Q: What does r2SCAN give for Ba$_{2}$Sr$_{2}$Hf$_{3}$Nb$_{4}$O$_{15}$ (P4/mbm)?
A: The conventional cell volume (52 atoms) is 711.9 Å³.

Task: estimate the r²SCAN+U result for chromium dichloride (P2$_{1}$/c).
Answer: conventional cell volume 289.4 Å³ and number of formula units Z 4

Task: estimate the r²SCAN+rVV10 result for CrO(SO4) (P-1).
Answer: conventional cell volume 157.5 Å³, number of atoms in the cell 14 and volume per atom 11.25 Å³

Q: What does PBEsol give for Ba$_{2}$Sc$_{2}$CuAgSe$_{6}$ (Pm)?
A: The conventional cell volume is 294.7 Å³, the number of atoms in the cell is 12 and the volume per atom is 24.56 Å³.